First-principles data

| Crystal | Symmetry | Case | Theory | Remark | Result |
|---|---|---|---|---|---|
| KZrS2 | R-3m, #166 | - | MS2 | - | density of states within about 0.2 eV of the Fermi level 0.447 states/eV per atom; mean Fermi velocity 4.710 10⁵ m/s |
| BaPtIn4 | Cmcm, #63 | - | r²SCAN | - | unscreened plasma energy of free electrons 4.47 eV; least unscreened plasma energy over polarisations 3.40 eV; lowest plasmon 11.11 eV; plasmonic quality −ε1/ε2 at 633 nm 0.79; sunlight absorbed by an opaque piece 31 %; daylight through a 10 nm film 27 % |
| ABW-type RbAlSiO4 | - | silicon on the aluminum site | DD-RSH-CAM | further charges may be stable | transition level above valence band (+1/-1) 8.40 eV; transition level below conduction band (+1/-1) 0.79 eV |
| CsSrCaO6Cl | R3, #146 | - | HSE06 | - | mean electron effective mass 0.66 m_e |
| BaSrSiO4 | P212121, #19 | - | r²SCAN | without LO-TO splitting | highest zone-center phonon frequency 950 cm-1 |
| amorphous Al0.5Si0.5O1.5N0.17 on GaN | - | - | r2SCAN with hybrid band edges | a learned potential made the glass | hole barrier 1.074 eV |
| RbMnSn2Cl8 | P-1, #2 | - | r2SCAN+U+rVV10 | - | sizes of spin moments (with spin-orbit coupling, Mn) 3.77 μB; net spin moment (with spin-orbit coupling) 4.00 μB per formula unit |
| zircon-type hafnium(IV) silicate | - | defect pair of an aluminum-on-silicon substitution and a nitrogen-on-oxygen substitution | r²SCAN | - | lowest energy found relative to the nearest pair (charge -2, 3.3 Å apart) -0.72 eV; lowest energy found relative to the nearest pair (charge -2, 3.53 Å apart) -0.75 eV; lowest energy found relative to the nearest pair (charge -2, 3.99 Å apart) -0.60 eV; lowest energy found relative to the nearest pair (charge -2, 4.34 Å apart) -0.75 eV |